Calculations on MgPa2O6 (Pnnm) with DFT (r2SCAN) yield a m_e* (DOS) of 22 m_e, a CB effective density of states at 300 K of 2.5e+21 per cm³, a CB1–CB2 separation of 0.00 eV, a m_h of 1.4 m_e, a valence-band density-of-states effective mass of 1.5 m_e and an effective valence band density of states (300 K) of 4.4e+19 per cm³. With r2SCAN+rVV10, we obtain for C22H30NiS4 (P-1) a m_e* (DOS) of 6.7 m_e, a CB effective density of states at 300 K of 4.4e+20 per cm³, a CB1–CB2 separation of 1.12 eV, a m_h of 7.7 m_e, a valence-band density-of-states effective mass of 9.9 m_e and an effective valence band density of states (300 K) of 7.8e+20 per cm³. Calculations on Ca2LuSbO6 (R-3) with DFT (r2SCAN) yield a m_e* (DOS) of 0.43 m_e, a CB effective density of states at 300 K of 7e+18 per cm³, a CB1–CB2 separation of 1.54 eV, a m_h of 2.0 m_e, a valence-band density-of-states effective mass of 4.4 m_e and an effective valence band density of states (300 K) of 2.3e+20 per cm³. Calculations on Rb2CeTe3 (C2/m) with r2SCAN+rVV10 yield a m_e* (DOS) of 31 m_e, a CB effective density of states at 300 K of 4.4e+21 per cm³, a CB1–CB2 separation of 0.00 eV, a m_h of 3.5 m_e, a valence-band density-of-states effective mass of 11 m_e and an effective valence band density of states (300 K) of 9.3e+20 per cm³. Calculations on CaMoON2 (P1) with DFT (r2SCAN) yield a m_e* (DOS) of 2.2 m_e, a CB effective density of states at 300 K of 8.3e+19 per cm³, a CB1–CB2 separation of 0.31 eV, a m_h of 1.2 m_e, a valence-band density-of-states effective mass of 2.3 m_e and an effective valence band density of states (300 K) of 9e+19 per cm³. Calculations on AgGeNbO5 (C2/c) with DFT (r2SCAN) yield a m_e* (DOS) of 1.3 m_e, a CB effective density of states at 300 K of 3.8e+19 per cm³, a CB1–CB2 separation of 0.28 eV, a m_h of 5.3 m_e, a valence-band density-of-states effective mass of 9.8 m_e and an effective valence band density of states (300 K) of 7.7e+20 per cm³. With r2SCAN+rVV10, we obtain for C7H6N6O6 (P-1) a m_e* (DOS) of 9.1 m_e, a CB effective density of states at 300 K of 6.9e+20 per cm³, a CB1–CB2 separation of 0.07 eV, a m_h of 12 m_e, a valence-band density-of-states effective mass of 11 m_e and an effective valence band density of states (300 K) of 9.4e+20 per cm³. Calculations on C18H15Cl2NO3 (P-1) with r2SCAN+rVV10 yield a m_e* (DOS) of 4.0 m_e, a CB effective density of states at 300 K of 2e+20 per cm³, a CB1–CB2 separation of 0.23 eV, a m_h of 3.9 m_e, a valence-band density-of-states effective mass of 5.5 m_e and an effective valence band density of states (300 K) of 3.3e+20 per cm³. With DFT (r2SCAN), we obtain for SnSiF6 (C2/c) a m_e* (DOS) of 0.90 m_e, a CB effective density of states at 300 K of 2.1e+19 per cm³, a CB1–CB2 separation of 0.67 eV, a m_h of 3.1 m_e, a valence-band density-of-states effective mass of 4.8 m_e and an effective valence band density of states (300 K) of 2.7e+20 per cm³. Calculations on lithium yttrium double molybdate (P-1) with DFT (r2SCAN) yield a m_e* (DOS) of 17 m_e, a CB effective density of states at 300 K of 1.7e+21 per cm³, a CB1–CB2 separation of 0.00 eV, a m_h of 6.1 m_e, a valence-band density-of-states effective mass of 11 m_e and an effective valence band density of states (300 K) of 8.6e+20 per cm³. Calculations on KAgCu2Cl4 (I222) with r2SCAN+rVV10 yield a m_e* (DOS) of 0.56 m_e, a CB effective density of states at 300 K of 1.1e+19 per cm³, a CB1–CB2 separation of 1.23 eV, a m_h of 1.3 m_e, a valence-band density-of-states effective mass of 1.3 m_e and an effective valence band density of states (300 K) of 3.7e+19 per cm³. Calculations on Ac2HfO2N2 (I4/mmm) with DFT (r2SCAN) yield a m_e* (DOS) of 0.48 m_e, a CB effective density of states at 300 K of 8.3e+18 per cm³, a CB1–CB2 separation of 0.11 eV, a m_h of 0.46 m_e, a valence-band density-of-states effective mass of 1.7 m_e and an effective valence band density of states (300 K) of 5.5e+19 per cm³. With r2SCAN+rVV10, we obtain for NaLiOsBr6 (P-31c) a m_e* (DOS) of 7.8 m_e, a CB effective density of states at 300 K of 5.4e+20 per cm³, an energy distance to the next-lowest conduction band with the same spin orientation of 0.00 eV, a m_h of 4.7 m_e, a valence-band density-of-states effective mass of 3.6 m_e and an effective valence band density of states (300 K) of 1.7e+20 per cm³. With DFT (r2SCAN), we obtain for Al2GeSe (I-42d) a m_e* (DOS) of 0.61 m_e, a CB effective density of states at 300 K of 1.2e+19 per cm³, a CB1–CB2 separation of 0.00 eV, a m_h of 0.56 m_e, a valence-band density-of-states effective mass of 2.1 m_e and an effective valence band density of states (300 K) of 7.6e+19 per cm³. Calculations on β-RbCuC2 with DFT (r2SCAN) yield a m_e* (DOS) of 1.5 m_e, a CB effective density of states at 300 K of 4.4e+19 per cm³, a CB1–CB2 separation of 0.00 eV, a m_h of 1.1 m_e, a valence-band density-of-states effective mass of 3.6 m_e and an effective valence band density of states (300 K) of 1.7e+20 per cm³. Calculations on Nd2(C2O4)3·6H2O (P-1) with r2SCAN+rVV10 yield a m_e* (DOS) of 12 m_e, a CB effective density of states at 300 K of 1e+21 per cm³, a CB1–CB2 separation of 0.16 eV, a m_h of 4.3 m_e, a valence-band density-of-states effective mass of 8.4 m_e and an effective valence band density of states (300 K) of 6.1e+20 per cm³. With r2SCAN+rVV10, we obtain for TiP2Se6 (R3) a m_e* (DOS) of 7.9 m_e, a CB effective density of states at 300 K of 5.6e+20 per cm³, a CB1–CB2 separation of 0.10 eV, a m_h of 1.6 m_e, a valence-band density-of-states effective mass of 5.1 m_e and an effective valence band density of states (300 K) of 2.9e+20 per cm³. Calculations on H2SeBr6 (C2/c) with r2SCAN+rVV10 yield a m_e* (DOS) of 4.8 m_e, a CB effective density of states at 300 K of 2.6e+20 per cm³, a CB1–CB2 separation of 0.00 eV, a m_h of 2.5 m_e, a valence-band density-of-states effective mass of 5.9 m_e and an effective valence band density of states (300 K) of 3.6e+20 per cm³. With DFT (r2SCAN), we obtain for K2IrBr2F4 (C2/m) a m_e* (DOS) of 14 m_e, a CB effective density of states at 300 K of 1.4e+21 per cm³, an energy distance to the next-lowest conduction band with the same spin orientation of 1.94 eV, an energy of the opposite-spin conduction band minimum above the CBM of 1.59 eV, a m_h of 3.5 m_e and a valence-band density-of-states effective mass of 2.5 m_e. With r2SCAN+U, we obtain for Li4CuCo5O12 (C2/m) a m_e* (DOS) of 13 m_e, a CB effective density of states at 300 K of 1.2e+21 per cm³, an energy distance to the next-lowest conduction band with the same spin orientation of 0.46 eV, a m_h of 17 m_e, a valence-band density-of-states effective mass of 9.9 m_e and an effective valence band density of states (300 K) of 7.8e+20 per cm³. With r2SCAN+U, we obtain for NaMoSiO5 (C2/c) a m_e* (DOS) of 1.9 m_e, a CB effective density of states at 300 K of 6.4e+19 per cm³, an energy distance to the next-lowest conduction band with the same spin orientation of 0.00 eV, an energy of the opposite-spin conduction band minimum above the CBM of 0.74 eV, a m_h of 1.5 m_e and a valence-band density-of-states effective mass of 1.5 m_e. Calculations on chalcopyrite CaGeN2 with DFT (r2SCAN) yield a m_e* (DOS) of 0.32 m_e, a CB effective density of states at 300 K of 4.6e+18 per cm³, a CB1–CB2 separation of 1.14 eV, a m_h of 0.98 m_e, a valence-band density-of-states effective mass of 1.2 m_e and an effective valence band density of states (300 K) of 3.2e+19 per cm³. Calculations on MgTiPd2Sb2 (I-42d) with DFT (r2SCAN) yield a m_e* (DOS) of 3.0 m_e, a CB effective density of states at 300 K of 1.3e+20 per cm³, a CB1–CB2 separation of 0.00 eV, a m_h of 0.86 m_e, a valence-band density-of-states effective mass of 0.92 m_e and an effective valence band density of states (300 K) of 2.2e+19 per cm³. Calculations on C9H19ClN2O2S2Si (Pc) with r2SCAN+rVV10 yield a m_e* (DOS) of 15 m_e, a CB effective density of states at 300 K of 1.5e+21 per cm³, a CB1–CB2 separation of 0.00 eV, a m_h of 5.1 m_e, a valence-band density-of-states effective mass of 6.7 m_e and an effective valence band density of states (300 K) of 4.4e+20 per cm³.